Compound; Space group; Method; Phonon free energy F_ph(50 K) [meV atom⁻¹]; Phonon free energy F_ph(100 K) [meV atom⁻¹]; Phonon free energy F_ph(200 K) [meV atom⁻¹]; Phonon free energy F_ph(298 K) [meV atom⁻¹]; Phonon free energy F_ph(600 K) [meV atom⁻¹]; Phonon free energy F_ph(1000 K) [meV atom⁻¹]
YCu2F6; C2/m; r2SCAN; 42; 39; 23; -2; -119; -333
PbAuEr; #216; r2SCAN; 16; 9; -22; -64; -239; -531